Computed values

Crystal, Symmetry, Theory, Result
PtSi, P4/nmm, MS2, unit cell volume 56.98 Å³; number of atoms in the cell 4; volume per atom 14.24 Å³
HfPbLi2Se4, Pmm2, WC, unit-cell volume (Z = 1) 183.3 Å³
Mo2W3, C2/m, PET-OMat-S (machine-learned potential), unit cell volume 160.2 Å³; number of atoms in the cell 10
W, Im-3m, DFT-r2SCAN, cell volume V (2 atoms) 31.45 Å³; volume per atom 15.73 Å³
WNbGeSi3, Cm, DFT-r2SCAN, conventional cell volume 172.7 Å³; number of formula units Z 2
AlN, Fm-3m, DFT-PBE, unit cell volume (Z = 4) 67.33 Å³
Ti3InN2, P63/mmc, DFT-r2SCAN, unit cell volume 152.0 Å³; number of formula units Z 2; volume per atom 12.67 Å³
BiSb, P21/m, MACE-MPA-0 (machine-learned potential), unit cell volume 139.6 Å³; number of atoms in the cell 4; volume per atom 34.91 Å³